| crystal | symmetry | case | method | remark | result |
|---|---|---|---|---|---|
| monoclinic C12H8N4S2 | P2_1/c | (011)-oriented surface | r²SCAN+rVV10 | - | specific surface energy 0.12 J m-2 |
| BaBF5 | Pmn21 | +0.5% biaxial strain in the (001) plane | HSE06+BSE | - | binding energy Eb of the lowest-energy direct exciton 2.075 eV; energy of the lowest optically active exciton 7.822 eV; refractive index at 589 nm including excitonic effects 1.512 |
| melt-quenched amorphous Ge14Sb36Te50 | - | - | r²SCAN+rVV10 | a learned potential made the glass; this method failed its lab check; its conductivities tend to be low | Allen–Feldman (AF) thermal conductivity at T = 300 K 0.154 W/mK; thermal diffusivity coefficient at 300 K 0.129 mm²/s |
| monoclinic Ag2In2SeS3 | C2 | - | r²SCAN+SOC | The undoped crystal's own electrons and holes change the coefficient by 10 μV/K or more up to 10¹⁹ per cm³ at 900 K, and the second set's often at heavier doping and lower temperature too. Those values hang on the gap, and on giving electrons and holes the same relaxation time. r2SCAN usually makes a gap too narrow. HSE06 gives these bands a gap of 1.36 eV | undoped Seebeck coefficient along the best-conducting direction at 600 K -421 uV/K; undoped Seebeck coefficient along the best-conducting direction at 900 K -306 uV/K; S (undoped, second-best conducting axis, 600 K) -481 uV/K; S (undoped, second-best conducting axis, 900 K) -324 uV/K; intrinsic S at T = 600 K along the principal axis with the smallest σ -490 uV/K; intrinsic S at T = 900 K along the principal axis with the smallest σ -326 uV/K |
| Sc6Mn3Ni6RuGa2 | C2/m | (100) surface | r²SCAN | - | specific surface energy 1.79 J m-2 |
| trigonal Pd3Mg2In | P-3m1 | - | PET-OMAD-S (machine-learned potential) | - | G_VRH 21.45 GPa; Young's modulus E in the Hill approximation 60.38 GPa; largest normal-mode wavenumber at the simulation cell's Brillouin-zone center 265.2 cm-1; mixing enthalpy with respect to Pm-3m PdIn and Pm-3m PdMg -40.96 meV per atom; isotropic Poisson ratio (VRH) 0.408; speed of sound (longitudinal, polycrystalline) 4.069 km/s |
| cubic LiPd2Sn | Fm-3m | (110)-oriented surface | RPBE | - | DFT (RPBE) adsorption energy for C* 3.776 eV; E_ads of CH3 (RPBE) 1.27 eV; relative adsorption energy Ead(C) − Ead(CH3) at the RPBE level 2.50 eV |
| trigonal TlSnAsF6 | P3 | - | r²SCAN+rVV10 | - | energy separation between the two highest valence bands 1.42 eV |
| tetragonal Nb2MoSi2 | P4/mbm | - | r²SCAN | - | a-axis length 6.586 Å; c-axis length 3.533 Å; mass density 7.324 g/cm3; mean nearest-neighbor separation 2.511 Å; mean Nb–neighbor distance (6 nearest neighbors) 2.631 Å |
| tetragonal LuNiZnGe2 | I-4m2 | (104)-oriented surface, no spin | PBEsol | - | specific surface energy 1.10 J m-2 |
| trigonal BaSrZn2O2Se2 | P3m1 | Cr_Zn, site 1c at 2/3 1/3 0.77, in the growth that favours it most | r²SCAN with HSE06 band edges | further charges may be stable | defect formation energy ΔHD,q (q = +2, EF = EV) -0.42 eV; defect formation energy ΔHD,q (q = +1, EF = EV) 0.39 eV; defect formation energy ΔHD,q (q = 0, EF = EV) 1.98 eV; defect formation energy ΔHD,q (q = -1, EF = EV) 4.93 eV |
| rhombohedral CsNa2As | R3m | - | PBEsol | - | wavenumber of the lowest-lying optical phonon at the Brillouin zone centre (negative if imaginary) 40.66 cm-1 |